DFT results

Compound  Space group  Method  Result
Na3SeO4H  #215  r2SCAN meta-GGA  volume of the conventional unit cell (9 atoms) 127.9 Å³; volume per atom 14.21 Å³
Ga3BO6  #62  r2SCANh  cell volume 363.6 Å³; number of atoms in the cell 40
SrAlSi  P63/mmc  DFT (PBEsol)  volume of the unit cell (Z = 2) 144.8 Å³
SmO  Fm-3m  DFT (PBEsol)  unit-cell volume 120.8 Å³; number of formula units Z 4
ScAlN2  P-4m2  r2SCANh  unit cell volume 49.35 Å³; number of atoms in the cell 4
Fe5Al4  #139  r2SCAN meta-GGA  unit cell volume 232.7 Å³; number of atoms in the cell 18
BaZnSb8  #129  DFT (PBEsol)  unit-cell volume 575.0 Å³; number of formula units Z 2
KIr2Sb2  I4/mmm  r2SCAN+rVV10  unit cell volume (Z = 2) 247.1 Å³